{"compound": "CsCl-type FeSi", "system": "at 9 GPa", "method": "PET-OMAD-S (machine-learned potential)", "mean linear thermal expansion coefficient at 300 K [10⁻⁶/K]": 8.365, "mean Grüneisen parameter at 300 K": 2.055, "heat capacity at constant pressure at 300 K [J/(mol K)]": 41.84, "entropy at 298.15 K [J/(mol K)]": 36.54, "experiment": "FeSi (P213) at ambient pressure: linear thermal expansion coefficient = 12.7 10⁻⁶/K (293 to 1343 K), heat capacity = 11.4 cal/(mol K) (298 K), standard entropy = 46.02 J/(mol K)"}
{"compound": "SrAg2SnSe2S2", "space_group": "C2", "method": "r2SCAN+rVV10", "vibrational entropy (50 K) [J/(mol K)]": 67.2, "vibrational entropy (100 K) [J/(mol K)]": 149.6, "vibrational entropy (200 K) [J/(mol K)]": 263.2, "vibrational entropy (298 K) [J/(mol K)]": 337.6, "vibrational entropy (600 K) [J/(mol K)]": 473.6, "vibrational entropy (1000 K) [J/(mol K)]": 574.4}
{"compound": "Ti3Zn2Al4", "space_group": "C2/m", "method": "r²SCAN", "energy above hull [meV/atom]": 50, "cohesive energy [eV/atom]": 3.85, "states at Fermi level [per eV per atom]": 0.39, "unenhanced Sommerfeld coefficient [mJ/(mol K²)]": 8.19, "density [g/cm³]": 4.55}
{"compound": "Sc2Ni3Si", "space_group": "P63/mmc", "method": "r²SCAN", "energy above hull [meV/atom]": 0.0, "cohesive energy [eV/atom]": 5.18, "states at Fermi level [per eV per atom]": 0.45, "unenhanced Sommerfeld coefficient [mJ/(mol K²)]": 6.42, "density [g/cm³]": 5.98}